[r²SCAN] rhombohedral Sc2NS (R-3m, No. 166): conventional cell volume (hexagonal axes, Z = 3) = 171.8 Å³
[PET-OMAD-S (machine-learned potential)] PdCo3Si4 (R3): volume of the conventional unit cell (hexagonal axes, 24 atoms) = 272.0 Å³, volume per atom = 11.33 Å³
[r²SCAN] tetragonal AlZnNi4Mn2 (P4/mmm, No. 123): cell volume = 95.60 Å³, number of atoms in the cell = 8, volume per atom = 11.95 Å³
[Stillinger-Weber (force field)] Zn2SSe (P-4m2): cell volume = 85.95 Å³, number of atoms in the cell = 4
[LDA] rhombohedral CdGeIn4O8 (R3m, No. 160): volume of the conventional unit cell (hexagonal axes) = 571.2 Å³, number of formula units Z = 3
[PBE] hexagonal MoTaN2 (P-6m2, No. 187): unit cell volume = 42.26 Å³, number of atoms in the cell = 4, volume per atom = 10.56 Å³
[r²SCAN] tetragonal W6GeSi (P4mm, No. 99): cell volume = 121.9 Å³, number of formula units Z = 1
[r²SCAN] tetragonal Ga2TlMg5 (I4/mcm, No. 140): volume of the unit cell = 681.6 Å³, number of atoms in the cell = 32, volume per atom = 21.30 Å³
[PBEsol] hexagonal LiIBr2 (P6_3/mmc, No. 194): volume of the conventional unit cell = 242.4 Å³, number of atoms in the cell = 8
[r2SCAN+U] NiTeO2 (R-3m): cell volume (hexagonal axes, Z = 3) = 160.1 Å³
[PBEsol] Ni2Pd7 (Fmmm): unit cell volume = 495.0 Å³, number of atoms in the cell = 36
[r²SCAN] hexagonal Nb3SrO6 (P6_322, No. 182): cell volume (Z = 2) = 282.2 Å³, volume per atom = 14.11 Å³
[Stillinger-Weber (force field)] trigonal Cd4S3Se (P3m1, No. 156): unit cell volume = 204.2 Å³, number of formula units Z = 1
[LDA] orthorhombic NbZrSiGe (Pmm2, No. 25): conventional cell volume (8 atoms) = 133.6 Å³, volume per atom = 16.70 Å³
[r²SCAN] rhombohedral TiBi2PbO6 (R3, No. 146): cell volume (hexagonal axes, 30 atoms) = 448.2 Å³, volume per atom = 14.94 Å³
[PBEsol] simple cubic Bi (Pm-3m): unit cell volume (1 atom) = 33.46 Å³, volume per atom = 33.46 Å³
[HSE06] jalpaite CuAg3S2: volume of the unit cell (48 atoms) = 925.0 Å³
[MACE-MPA-0 (machine-learned potential)] CsCl-type HgLu (Pm-3m, No. 221): conventional cell volume (2 atoms) = 48.49 Å³, volume per atom = 24.25 Å³
[PBEsol] SiSe2 (P3221): unit cell volume (9 atoms) = 222.8 Å³
[r²SCAN] Ru2Ir (C2/m): unit cell volume = 164.6 Å³, number of atoms in the cell = 12
[PBEsol] monoclinic SnHfO4 (P2_1/c, No. 14): cell volume (Z = 2) = 148.3 Å³, volume per atom = 12.36 Å³
[r2SCAN+SOC] θ-CuAl2: cell volume V = 172.8 Å³, number of atoms in the cell = 12
[PBE] antiperovskite Co3SnC (Pm-3m): unit-cell volume (5 atoms) = 56.74 Å³
[LDA] rock-salt zirconium mononitride (Fm-3m, No. 225): unit cell volume = 91.78 Å³, number of formula units Z = 4